DFT results

When Rb2HfTeS2 in Cmcm is calculated with r2SCAN+rVV10 shifted to the HSE06 gap, the theoretical onset above band gap is 0.50 eV, the onset of direct absorption at 10 per μm is 2.92 eV, the direct absorption at 589 nm is 0.00 per μm and the efficiency of an ideal solar cell 0.5 μm thick by direct absorption is 8.9 %.
When Ce2SbON in I-4m2 is calculated with r2SCAN shifted to the HSE06 gap, the theoretical onset above band gap is 0.04 eV, the onset of direct absorption at 10 per μm is 0.50 eV, the direct absorption at 589 nm is 61 per μm and the efficiency of an ideal solar cell 0.5 μm thick by direct absorption is 4.9 %.
When Ba3ErSb3 in C2/c is calculated with r2SCAN+rVV10 shifted to the HSE06 gap (remark: 4f levels left out), the theoretical onset above band gap is 0.29 eV, the onset of direct absorption at 10 per μm is 1.61 eV, the direct absorption at 589 nm is 28 per μm and the efficiency of an ideal solar cell 0.5 μm thick by direct absorption is 18.0 %.
We ran r2SCAN shifted to the HSE06 gap on Ba2Cu3VS6 in C2/c and found that its theoretical onset above band gap is 0.17 eV, its onset of direct absorption at 10 per μm is 1.89 eV, its direct absorption at 589 nm is 19 per μm and its efficiency of an ideal solar cell 0.5 μm thick by direct absorption is 25.6 %.
When MnGaBr2F in P4/mmm is calculated with r2SCAN+U shifted to the HSE06 gap, the theoretical onset above band gap is 0.62 eV, the onset of direct absorption at 10 per μm is 4.04 eV, the direct absorption at 589 nm is 0.00 per μm and the efficiency of an ideal solar cell 0.5 μm thick by direct absorption is 2.4 %.
We ran r2SCAN+rVV10 shifted to the HSE06 gap on LiTlCeBr6 in P-31c and found that its theoretical onset above band gap is 0.23 eV, its onset of direct absorption at 10 per μm is 2.16 eV, its direct absorption at 589 nm is 4.6 per μm and its efficiency of an ideal solar cell 0.5 μm thick by direct absorption is 21.7 %.
We ran r2SCAN+rVV10 shifted to the HSE06 gap on K2TeS4 in C2/m and found that its theoretical onset above band gap is 0.04 eV, its onset of direct absorption at 10 per μm is 2.69 eV, its direct absorption at 589 nm is 0.00 per μm and its efficiency of an ideal solar cell 0.5 μm thick by direct absorption is 13.0 %.
When CuScSnS3 in P21/m is calculated with r2SCAN shifted to the HSE06 gap, the theoretical onset above band gap is 0.71 eV, the onset of direct absorption at 10 per μm is 2.93 eV, the direct absorption at 589 nm is 0.053 per μm and the efficiency of an ideal solar cell 0.5 μm thick by direct absorption is 11.0 %.
We ran r2SCAN+U shifted to the HSE06 gap on BiNiUO6 in P-3 and found that its theoretical onset above band gap is 0.39 eV, its onset of direct absorption at 10 per μm is 1.79 eV and its efficiency of an ideal solar cell 0.5 μm thick by direct absorption is 20.3 %.
When Ag2HgSnS4 in I-42m is calculated with r2SCAN+rVV10 shifted to the HSE06 gap, the theoretical onset above band gap is 0.01 eV, the onset of direct absorption at 10 per μm is 2.26 eV, the direct absorption at 589 nm is 8.9 per μm and the efficiency of an ideal solar cell 0.5 μm thick by direct absorption is 30.2 %.
When Rb2ScPuS4 in P2/m is calculated with r2SCAN+rVV10 shifted to the HSE06 gap, the theoretical onset above band gap is 0.06 eV, the onset of direct absorption at 10 per μm is 3.14 eV, the direct absorption at 589 nm is 0.00 per μm and the efficiency of an ideal solar cell 0.5 μm thick by direct absorption is 15.4 %.
We ran r2SCAN+rVV10 shifted to the HSE06 gap on C10H6N2O4S in P-1 and found that its theoretical onset above band gap is 0.06 eV, its onset of direct absorption at 10 per μm is 3.03 eV, its direct absorption at 589 nm is 0.00 per μm and its efficiency of an ideal solar cell 0.5 μm thick by direct absorption is 10.7 %.
When Rb2Sc2ZrS6 in C2/m is calculated with r2SCAN+rVV10 shifted to the HSE06 gap, the theoretical onset above band gap is 0.73 eV, the onset of direct absorption at 10 per μm is 3.27 eV, the direct absorption at 589 nm is 0.00 per μm and the efficiency of an ideal solar cell 0.5 μm thick by direct absorption is 2.1 %.
We ran r2SCAN+U+rVV10 shifted to the HSE06 gap on KCuCoCl5 in C2/c and found that its theoretical onset above band gap is 0.04 eV, its direct absorption at 589 nm is 0.00 per μm and its efficiency of an ideal solar cell 0.5 μm thick by direct absorption is 16.7 %.
We ran r2SCAN+rVV10 shifted to the HSE06 gap on ordered CdTe0.25S0.75 in R3m and found that its theoretical onset above band gap is 0.03 eV, its onset of direct absorption at 10 per μm is 3.26 eV, its direct absorption at 589 nm is 2.4 per μm and its efficiency of an ideal solar cell 0.5 μm thick by direct absorption is 16.1 %.
When Ag5AsSe4Cl2 in Amm2 is calculated with r2SCAN+rVV10 shifted to the HSE06 gap, the theoretical onset above band gap is 0.31 eV, the onset of direct absorption at 10 per μm is 2.07 eV, the direct absorption at 589 nm is 12 per μm and the efficiency of an ideal solar cell 0.5 μm thick by direct absorption is 22.9 %.
We ran r2SCAN shifted to the HSE06 gap on AcGeRuO6 in P-31c and found that its theoretical onset above band gap is 0.16 eV, its onset of direct absorption at 10 per μm is 3.21 eV, its direct absorption at 589 nm is 0.00 per μm and its efficiency of an ideal solar cell 0.5 μm thick by direct absorption is 8.3 %.
We ran r2SCAN shifted to the HSE06 gap on TlGaSb2O8 in Cmmm and found that its theoretical onset above band gap is 0.79 eV, its onset of direct absorption at 10 per μm is 4.00 eV, its direct absorption at 589 nm is 0.00 per μm and its efficiency of an ideal solar cell 0.5 μm thick by direct absorption is 5.9 %.
We ran r2SCAN shifted to the HSE06 gap+SOC on K3YBi2S6 in C2/m and found that its theoretical onset above band gap is 0.24 eV, its onset of direct absorption at 10 per μm is 2.60 eV, its direct absorption at 589 nm is 0.00 per μm and its efficiency of an ideal solar cell 0.5 μm thick by direct absorption is 12.6 %.
When SrBiAuTe3 in P21/m is calculated with r2SCAN+rVV10 shifted to the HSE06 gap, the theoretical onset above band gap is 0.57 eV, the onset of direct absorption at 10 per μm is 2.04 eV, the direct absorption at 589 nm is 14 per μm and the efficiency of an ideal solar cell 0.5 μm thick by direct absorption is 22.3 %.
We ran r2SCAN+rVV10 shifted to the HSE06 gap on CdSb2 in P43212 and found that its theoretical onset above band gap is 0.15 eV, its onset of direct absorption at 10 per μm is 1.77 eV, its direct absorption at 589 nm is 24 per μm and its efficiency of an ideal solar cell 0.5 μm thick by direct absorption is 29.3 %.
When Rb2Ba3Cu2Sb2S10 in C2/m is calculated with r2SCAN+rVV10 shifted to the HSE06 gap, the theoretical onset above band gap is 0.07 eV, the onset of direct absorption at 10 per μm is 2.78 eV, the direct absorption at 589 nm is 0.00 per μm and the efficiency of an ideal solar cell 0.5 μm thick by direct absorption is 13.9 %.
When PaHTeS in R3m is calculated with r2SCAN+rVV10 shifted to the HSE06 gap, the theoretical onset above band gap is 0.40 eV, the onset of direct absorption at 10 per μm is 2.19 eV, the direct absorption at 589 nm is 3.2 per μm and the efficiency of an ideal solar cell 0.5 μm thick by direct absorption is 16.4 %.
When MoBr2Cl3 in P-1 is calculated with r2SCAN+U+rVV10 shifted to the HSE06 gap, the theoretical onset above band gap is 0.07 eV, the onset of direct absorption at 10 per μm is 1.27 eV, the direct absorption at 589 nm is 16 per μm and the efficiency of an ideal solar cell 0.5 μm thick by direct absorption is 30.5 %.
When KCoHfSe3 in P21/m is calculated with r2SCAN shifted to the HSE06 gap, the theoretical onset above band gap is 0.12 eV, the onset of direct absorption at 10 per μm is 1.87 eV, the direct absorption at 589 nm is 7.9 per μm and the efficiency of an ideal solar cell 0.5 μm thick by direct absorption is 28.2 %.
When Ge2SiSe4 in P21/c is calculated with r2SCAN+rVV10 shifted to the HSE06 gap, the theoretical onset above band gap is 0.23 eV, the onset of direct absorption at 10 per μm is 2.59 eV, the direct absorption at 589 nm is 0.086 per μm and the efficiency of an ideal solar cell 0.5 μm thick by direct absorption is 15.4 %.
We ran r2SCAN+rVV10 shifted to the HSE06 gap on Li2YScTe4 in P2/m and found that its theoretical onset above band gap is 0.80 eV, its onset of direct absorption at 10 per μm is 2.38 eV, its direct absorption at 589 nm is 0.49 per μm and its efficiency of an ideal solar cell 0.5 μm thick by direct absorption is 14.5 %.
We ran r2SCAN shifted to the HSE06 gap on CePaN2Te in I4mm and found that its theoretical onset above band gap is 0.15 eV, its onset of direct absorption at 10 per μm is 1.90 eV, its direct absorption at 589 nm is 27 per μm and its efficiency of an ideal solar cell 0.5 μm thick by direct absorption is 24.2 %.
We ran r2SCAN shifted to the HSE06 gap on Li2BaPu2O7 in I4/mmm and found that its theoretical onset above band gap is 0.23 eV, its onset of direct absorption at 10 per μm is 3.62 eV, its direct absorption at 589 nm is 0.00 per μm and its efficiency of an ideal solar cell 0.5 μm thick by direct absorption is 6.7 %.
We ran r2SCAN+rVV10 shifted to the HSE06 gap on KNbBr6 in C2/c and found that its theoretical onset above band gap is 0.14 eV, its onset of direct absorption at 10 per μm is 2.60 eV, its direct absorption at 589 nm is 0.00 per μm and its efficiency of an ideal solar cell 0.5 μm thick by direct absorption is 12.7 %.
When chalcopyrite MgSiP2 is calculated with r2SCAN shifted to the HSE06 gap, the theoretical onset above band gap is 0.84 eV, the onset of direct absorption at 10 per μm is 3.49 eV, the direct absorption at 589 nm is 0.00 per μm and the efficiency of an ideal solar cell 0.5 μm thick by direct absorption is 4.8 %.
When ludwigite-type MgFe2O2(BO3) is calculated with r2SCAN+U shifted to the HSE06 gap, the theoretical onset above band gap is 0.00 eV, the onset of direct absorption at 10 per μm is 1.84 eV and the efficiency of an ideal solar cell 0.5 μm thick by direct absorption is 20.6 %.